{"formula": "R-3 MgPSe3(0001) on I-42d CuInS2(101)", "xc": "r2SCAN+rVV10", "W_sep [J/m²]": 0.192, "minimum interfacial distance [Å]": 3.36, "interface dipole [eV]": -0.0922}
{"formula": "Tl₂(C₂H₂O₄)(C₂O₄)", "sg": "P2₁/c", "xc": "r2SCAN+rVV10", "H–O nearest-neighbor distance [Å]": 1.03, "C–O nearest-neighbor distance [Å]": 1.22, "Tl–O nearest-neighbor distance [Å]": 2.72}
{"formula": "ZnInCrS₄", "sg": "Imma", "xc": "r2SCAN shifted to the HSE06 gap", "theoretical blueshift of the absorption onset from the bandgap [eV]": 0.47, "direct absorption onset at α = 10 μm⁻¹ [eV]": 3.15, "α at 589 nm (direct transitions only) [per μm]": 0.00, "ideal solar cell efficiency for a 0.5 μm thick absorber with direct absorption only [%]": 5.8}
{"formula": "HfSiAs", "sg": "P4/nmm", "xc": "r²SCAN", "ρλ along the worst axis [×10⁻¹⁶ Ω m²]": 49.0}
{"formula": "NaBiCuBr₅", "sg": "C2/c", "xc": "r2SCAN+rVV10", "theoretical minimum direct band gap with spin-orbit coupling [eV]": 1.05}
{"formula": "TlNpWO6", "sg": "Cm", "xc": "r2SCAN+U", "average QTAIM atomic volume of Tl [Å^3]": 36.4, "average QTAIM atomic volume of Np [Å^3]": 15.5, "average QTAIM atomic volume of W [Å^3]": 8.6, "average QTAIM atomic volume of O [Å^3]": 15.8}
{"formula": "In₂Ga₂AlAs₃Sb₂", "sg": "Cm", "xc": "r²SCAN", "mean separation ⟨d⟩ between gallium and its 4 closest neighbors [Å]": 2.566, "mean separation ⟨d⟩ between indium and its 4 closest neighbors [Å]": 2.709}
{"formula": "La₂ZrPt₄Ge₃", "sg": "P4̄m2", "xc": "r²SCAN", "L*": 71, "colour parameter a*": 3, "b* value": -3, "metric chroma C*ab": 4}